[r2SCAN+DMFT at 600 K, paramagnetic] CdMnS2 [P3m1]: maximum DMFT instantaneous local moment √⟨m_z²⟩ = 4.79 Bohr magnetons, maximum single-axis long-lived local moment of the paramagnetic phase from DMFT = 4.77 Bohr magnetons, paramagnetic bandgap Eg calculated with DMFT = 2.44 eV; vs lab value: Mn0.5Cd0.5S (alloy): optical gap = 2.24 eV (powder, direct-gap plot, (αhν)^2, diffuse reflectance Tauc plot)
[r2SCAN+DMFT at 600 K, paramagnetic] Mg2VO4 [I41/amd]: maximum DMFT instantaneous local moment √⟨m_z²⟩ = 1.51 Bohr magnetons, maximum single-axis long-lived local moment of the paramagnetic phase from DMFT = 0.97 Bohr magnetons
[PBEsol+DMFT at 600 K, paramagnetic] Sr16Fe16O47 [I4/mmm]: maximum DMFT instantaneous local moment √⟨m_z²⟩ = 4.16 Bohr magnetons, maximum single-axis long-lived local moment of the paramagnetic phase from DMFT = 4.04 Bohr magnetons, paramagnetic bandgap Eg calculated with DMFT = 0.0 eV